DFT results

Q: What does r²SCAN+rVV10 give for C₁₀H₁₀Cl₂CuN₂ in P2₁/c, No. 14?
A: The density of states effective mass for electrons is 15 m_0, the effective density of states for electrons at T = 300 K is 1.4e+21 cm⁻³, the ΔE to next CB (same spin) is 0.00 eV, the hole effective mass is 15 m_0, the effective hole mass for density of states calculations is 8.4 m_0 and the VB effective density of states at 300 K is 6.1e+20 cm⁻³.

Q: What does r²SCAN+rVV10 give for In₂SrSe₄ in Cccm, No. 66?
A: The density of states effective mass for electrons is 0.57 m_0, the effective density of states for electrons at T = 300 K is 1.1e+19 cm⁻³, the energy of the next conduction band above the lowest one is 0.66 eV, the hole effective mass is 0.81 m_0, the effective hole mass for density of states calculations is 1.6 m_0 and the VB effective density of states at 300 K is 4.9e+19 cm⁻³.

Task: estimate the r2SCAN result for ZrCe₂Sr₃N₆ in C2/m, No. 12.
Answer: density of states effective mass for electrons 1.4 m_0, effective density of states for electrons at T = 300 K 4e+19 cm⁻³, energy of the next conduction band above the lowest one 0.13 eV, hole effective mass 1.5 m_0, effective hole mass for density of states calculations 3.4 m_0 and VB effective density of states at 300 K 1.6e+20 cm⁻³

Task: estimate the r2SCAN result for BiYO₂S in P3m1, No. 156.
Answer: density of states effective mass for electrons 2.0 m_0, effective density of states for electrons at T = 300 K 7.2e+19 cm⁻³, energy of the next conduction band above the lowest one 1.62 eV, hole effective mass 0.72 m_0, effective hole mass for density of states calculations 0.92 m_0 and VB effective density of states at 300 K 2.2e+19 cm⁻³

Q: What does r²SCAN+rVV10 give for Ag₂NaRb₃Sb₂ in Pm, No. 6?
A: The density of states effective mass for electrons is 0.43 m_0, the effective density of states for electrons at T = 300 K is 7.1e+18 cm⁻³, the energy of the next conduction band above the lowest one is 0.35 eV, the hole effective mass is 2.7 m_0, the effective hole mass for density of states calculations is 3.5 m_0 and the VB effective density of states at 300 K is 1.6e+20 cm⁻³.

Q: What does r²SCAN+rVV10 give for C8H5ClN2O2 in P21/c?
A: The density of states effective mass for electrons is 13 m_0, the effective density of states for electrons at T = 300 K is 1.2e+21 cm⁻³, the energy of the next conduction band above the lowest one is 0.00 eV, the hole effective mass is 23 m_0, the effective hole mass for density of states calculations is 19 m_0 and the VB effective density of states at 300 K is 2.1e+21 cm⁻³.

Task: estimate the r2SCAN result for AgGaSe₂O₆ in Pnma, No. 62.
Answer: density of states effective mass for electrons 0.76 m_0, effective density of states for electrons at T = 300 K 1.7e+19 cm⁻³, energy of the next conduction band above the lowest one 0.18 eV, hole effective mass 6.2 m_0, effective hole mass for density of states calculations 10 m_0 and VB effective density of states at 300 K 8.1e+20 cm⁻³

Task: estimate the r²SCAN+rVV10 result for C₆H₅O₃N in P2₁, No. 4.
Answer: density of states effective mass for electrons 3.3 m_0, effective density of states for electrons at T = 300 K 1.5e+20 cm⁻³, energy of the next conduction band above the lowest one 0.06 eV, hole effective mass 4.5 m_0, effective hole mass for density of states calculations 5.1 m_0 and VB effective density of states at 300 K 2.9e+20 cm⁻³

Q: What does r2SCAN give for TaYLi₄O₆ in C2, No. 5?
A: The density of states effective mass for electrons is 1.9 m_0, the effective density of states for electrons at T = 300 K is 6.5e+19 cm⁻³, the energy of the next conduction band above the lowest one is 0.36 eV, the hole effective mass is 2.9 m_0, the effective hole mass for density of states calculations is 6.6 m_0 and the VB effective density of states at 300 K is 4.3e+20 cm⁻³.

Task: estimate the r2SCAN result for KMgRhF6 in Imma.
Answer: density of states effective mass for electrons 6.9 m_0, effective density of states for electrons at T = 300 K 4.5e+20 cm⁻³, energy of the next conduction band above the lowest one 0.76 eV, hole effective mass 5.3 m_0, effective hole mass for density of states calculations 8.3 m_0 and VB effective density of states at 300 K 6e+20 cm⁻³

Q: What does r²SCAN+rVV10 give for C₁₃H₁₆N₂S in P-1, No. 2?
A: The density of states effective mass for electrons is 4.7 m_0, the effective density of states for electrons at T = 300 K is 2.5e+20 cm⁻³, the energy of the next conduction band above the lowest one is 0.02 eV, the hole effective mass is 7.3 m_0, the effective hole mass for density of states calculations is 6.6 m_0 and the VB effective density of states at 300 K is 4.3e+20 cm⁻³.

Task: estimate the r2SCAN result for PbPa2NpO8 in I-4m2.
Answer: density of states effective mass for electrons 2.6 m_0, effective density of states for electrons at T = 300 K 1.1e+20 cm⁻³, ΔE to next CB (same spin) 0.11 eV, spin splitting between the conduction band edges 0.48 eV, hole effective mass 1.5 m_0 and effective hole mass for density of states calculations 2.3 m_0

Task: estimate the r2SCAN result for Pr₂SiO₄CN₂ in P-1, No. 2.
Answer: density of states effective mass for electrons 2.3 m_0, effective density of states for electrons at T = 300 K 8.7e+19 cm⁻³, energy of the next conduction band above the lowest one 0.32 eV, hole effective mass 1.6 m_0, effective hole mass for density of states calculations 3.0 m_0 and VB effective density of states at 300 K 1.3e+20 cm⁻³

Task: estimate the r²SCAN+U result for Fe₈CoZn₃O₁₆ in P-4m2, No. 115.
Answer: density of states effective mass for electrons 2.4 m_0, effective density of states for electrons at T = 300 K 9.3e+19 cm⁻³, ΔE to next CB (same spin) 0.04 eV, hole effective mass 2.0 m_0, effective hole mass for density of states calculations 2.2 m_0 and VB effective density of states at 300 K 8.3e+19 cm⁻³

Q: What does r²SCAN+rVV10 give for SnY₂K₂S₆ in C2/m, No. 12?
A: The density of states effective mass for electrons is 1.7 m_0, the effective density of states for electrons at T = 300 K is 5.8e+19 cm⁻³, the energy of the next conduction band above the lowest one is 1.64 eV, the hole effective mass is 1.3 m_0, the effective hole mass for density of states calculations is 2.5 m_0 and the VB effective density of states at 300 K is 9.9e+19 cm⁻³.

Task: estimate the r²SCAN+rVV10 result for HgTlNaS₂ in C2/m, No. 12.
Answer: density of states effective mass for electrons 0.66 m_0, effective density of states for electrons at T = 300 K 1.3e+19 cm⁻³, energy of the next conduction band above the lowest one 0.69 eV, hole effective mass 0.80 m_0, effective hole mass for density of states calculations 2.8 m_0 and VB effective density of states at 300 K 1.2e+20 cm⁻³

Task: estimate the r²SCAN+U result for nickel aluminum oxide (NiAl₂O₄) in Cm, No. 8.
Answer: density of states effective mass for electrons 8.4 m_0, effective density of states for electrons at T = 300 K 6.2e+20 cm⁻³, ΔE to next CB (same spin) 0.07 eV, effective hole mass for density of states calculations 15 m_0, VB effective density of states at 300 K 1.5e+21 cm⁻³ and VB1–VB2 splitting in the spin channel of the VBM 0.20 eV

Q: What does r²SCAN+rVV10 give for In₃SeCl₇ in P3m1, No. 156?
A: The density of states effective mass for electrons is 0.42 m_0, the effective density of states for electrons at T = 300 K is 6.8e+18 cm⁻³, the energy of the next conduction band above the lowest one is 0.27 eV, the hole effective mass is 5.9 m_0, the effective hole mass for density of states calculations is 9.6 m_0 and the VB effective density of states at 300 K is 7.4e+20 cm⁻³.

Q: What does r²SCAN+rVV10 give for CsGdHgS3 in Cmcm?
A: The density of states effective mass for electrons is 0.39 m_0, the effective density of states for electrons at T = 300 K is 6.1e+18 cm⁻³, the ΔE to next CB (same spin) is 0.44 eV, the hole effective mass is 1.4 m_0, the effective hole mass for density of states calculations is 1.9 m_0 and the VB effective density of states at 300 K is 6.6e+19 cm⁻³.

Task: estimate the r²SCAN+rVV10 result for SrRb₂GeCl₆ in P2₁/c, No. 14.
Answer: density of states effective mass for electrons 1.3 m_0, effective density of states for electrons at T = 300 K 3.6e+19 cm⁻³, energy of the next conduction band above the lowest one 0.00 eV, hole effective mass 1.7 m_0, effective hole mass for density of states calculations 2.4 m_0 and VB effective density of states at 300 K 9.5e+19 cm⁻³

Task: estimate the r²SCAN+U result for MnCsP₄O₁₂ in P2₁, No. 4.
Answer: density of states effective mass for electrons 14 m_0, effective density of states for electrons at T = 300 K 1.3e+21 cm⁻³, ΔE to next CB (same spin) 0.00 eV, spin splitting between the conduction band edges 2.06 eV, hole effective mass 11 m_0 and effective hole mass for density of states calculations 5.9 m_0

Task: estimate the r²SCAN+rVV10 result for C₄H₁₀O in P1, No. 1.
Answer: density of states effective mass for electrons 4.0 m_0, effective density of states for electrons at T = 300 K 2e+20 cm⁻³, energy of the next conduction band above the lowest one 0.29 eV, hole effective mass 14 m_0, effective hole mass for density of states calculations 17 m_0 and VB effective density of states at 300 K 1.8e+21 cm⁻³

Q: What does r²SCAN+U give for Sr2FeSbO6 in P-1?
A: The density of states effective mass for electrons is 2.0 m_0, the effective density of states for electrons at T = 300 K is 7.2e+19 cm⁻³, the ΔE to next CB (same spin) is 0.11 eV, the hole effective mass is 0.97 m_0, the effective hole mass for density of states calculations is 2.3 m_0 and the VB effective density of states at 300 K is 8.5e+19 cm⁻³.

Task: estimate the r2SCAN result for ThBaK₂O₄ in P2/m, No. 10.
Answer: density of states effective mass for electrons 0.58 m_0, effective density of states for electrons at T = 300 K 1.1e+19 cm⁻³, energy of the next conduction band above the lowest one 0.21 eV, hole effective mass 2.7 m_0, effective hole mass for density of states calculations 4.6 m_0 and VB effective density of states at 300 K 2.5e+20 cm⁻³